Computed values

According to r2SCAN meta-GGA, TlPbCo2Cl8 (R-3, rhombohedral) has a T_C of 58 K, a molecular-field ordering temperature of 73 K, a T_CW of 73 K and a magnon bandwidth W of 15 meV.
At the r2SCAN+rVV10 level, Bi2TeSe2 (R3m, rhombohedral) (at 300 K) shows a lattice thermal conductivity κ_L in the a direction of 2.1 W/m·K, a κ_L along b of 2.1 W/m·K and a lattice thermal conductivity along the c axis of 0.66 W/m·K. When Bi2TeSe2 (R-3m) is measured, the thermal conductivity is 1.45 W/(m K) (n-type).
According to r2SCAN+rVV10, BaSnTe2 (P21/c) has a Ba 5p electron count per atom (filled states) of 6.0, an occupied Ba 5p band center relative to the valence band maximum of -12.98 eV, a Sn 5s electron count per atom (filled states) of 1.8, an occupied Sn 5s band center relative to the valence band maximum of -5.82 eV, a Sn 5p electron count per atom (filled states) of 2.1 and a Te 5s electron count per atom (filled states) of 1.8.
According to r2SCAN meta-GGA, Y3Ni4Ga4 (I-43m, cubic) has an ω_p of 2.94 eV, an rms electron group velocity at E_F of 3.31 ×10⁵ m/s, a figure of merit ρ_0λ of 20.2 ×10⁻¹⁶ Ω m² and a degree of spin polarization of the current of 44 %.
According to r2SCAN+rVV10 with HSE06 band edges, P42/mnm SnO2(100) on R-3m KYS2(10-11) has a valence band offset (SnO2 relative to KYS2) of -2.37 eV and a conduction band offset (SnO2 relative to KYS2) of -2.77 eV.
At the r2SCAN meta-GGA level, HoRh2Si2 (I4/mmm, tetragonal) shows a L* value of 79, a redness (a*) of -4, a CIE 1976 b* coordinate of 12 and a chroma C* of 13.
According to DFT (PBEsol), Mg2Zn3SSe4 (R3m, rhombohedral) has a low-frequency dielectric constant of 9.
At the r2SCAN meta-GGA level, Ir2Al9 (P2_1/c, monoclinic) shows a density of states at the Fermi energy including spin-orbit interaction of 0.21 per eV per atom and an atomization energy per atom with SOC of 4.64 eV/atom.